DFT results

* orthorhombic Zn2Ag10Ba (space group #69): r2SCAN volume-normalised absorption cross-section of a small spherical particle in water over 400–700 nm 24 μm²/μm³, volume-normalised absorption cross-section of a small spherical particle in water over 700–1350 nm 2.5 μm²/μm³
* hexagonal Er5Si3C (space group #193): r2SCAN volume-normalised absorption cross-section of a small spherical particle in water over 400–700 nm 15 μm²/μm³, volume-normalised absorption cross-section of a small spherical particle in water over 700–1350 nm 6.4 μm²/μm³
* hexagonal AlAuCa (space group #189): r2SCAN volume-normalised absorption cross-section of a small spherical particle in water over 400–700 nm 24 μm²/μm³, volume-normalised absorption cross-section of a small spherical particle in water over 700–1350 nm 6.8 μm²/μm³
* Sc2MgTiN (space group P4/mmm): r2SCAN volume-normalised absorption cross-section of a small spherical particle in water over 400–700 nm 17 μm²/μm³, volume-normalised absorption cross-section of a small spherical particle in water over 700–1350 nm 6.2 μm²/μm³